Calculated properties

GaAs(110) covered by Pt<sub>2</sub>Si by r2SCAN meta-GGA → interfacial energy σ 0.81 J m-2
Si(001) covered by NiZn by r2SCAN meta-GGA → interfacial energy σ 0.13 J m-2
O-terminated diamond(110) covered by Nb<sub>3</sub>In by r2SCAN meta-GGA → interfacial energy σ -3.12 J m-2
V3Pt on ZnSe(110) by r2SCAN meta-GGA → interfacial energy σ 1.03 J m-2
InAs(001) covered by NbRh by r2SCAN meta-GGA → interfacial energy σ 0.64 J m-2
CdSe(10-10) covered by YS by r2SCAN meta-GGA → interfacial energy σ -0.74 J m-2
W on InGaAs2(001) by r2SCAN meta-GGA → interfacial energy σ 2.02 J m-2
Ru2Si on N-terminated diamond(001) by r2SCAN meta-GGA → interfacial energy σ 3.42 J m-2
6H-SiC(0001) covered by CaAu<sub>5</sub> by r2SCAN meta-GGA → interfacial energy σ 1.52 J m-2
AlGaAs<sub>2</sub>(001) covered by VRh<sub>3</sub> by r2SCAN meta-GGA → interfacial energy σ 0.50 J m-2
AlAs(110) covered by ScIn<sub>3</sub> by r2SCAN meta-GGA → interfacial energy σ 0.55 J m-2
6H-SiC(000-1) covered by Be<sub>5</sub>Au by r2SCAN meta-GGA → interfacial energy σ 1.40 J m-2
BAs(001) covered by YSi by r2SCAN meta-GGA → interfacial energy σ 0.181 J m-2
Ge(111) covered by Pt<sub>3</sub>Si by r2SCAN meta-GGA → interfacial energy σ -0.101 J m-2
BeTe(001) covered by Ga by r2SCAN meta-GGA → interfacial energy σ 0.582 J m-2
In<sub>2</sub>AsP(110) covered by WSi<sub>2</sub> by r2SCAN meta-GGA → interfacial energy σ 1.96 J m-2
GaAs(001) covered by Au by r2SCAN meta-GGA → interfacial energy σ 0.573 J m-2
AlN(0001) covered by VH<sub>2</sub> by r2SCAN meta-GGA → interfacial energy σ 1.25 J m-2
diamond(111) covered by Ir<sub>2</sub>Si by r2SCAN meta-GGA → interfacial energy σ 3.26 J m-2
AlGaN<sub>2</sub>(000-1) covered by Tl by r2SCAN meta-GGA → interfacial energy σ 2.10 J m-2
Cd on Ge(001) by r2SCAN meta-GGA → interfacial energy σ 0.64 J m-2
GaP(001) covered by NbPd<sub>3</sub> by r2SCAN meta-GGA → interfacial energy σ 0.58 J m-2
AlN(0001) covered by Au<sub>3</sub>In by r2SCAN meta-GGA → interfacial energy σ 1.70 J m-2
Si(001) covered by Ta<sub>2</sub>Si, with segregated C by r2SCAN meta-GGA → interfacial energy σ 1.53 J m-2
ErH₂ on a Si(111) substrate by r2SCAN meta-GGA → interfacial energy σ 0.29 J m-2
Cu2Sb on Si(001) by r2SCAN meta-GGA → interfacial energy σ 0.73 J m-2
diamond(001) covered by V by r2SCAN meta-GGA → interfacial energy σ 2.82 J m-2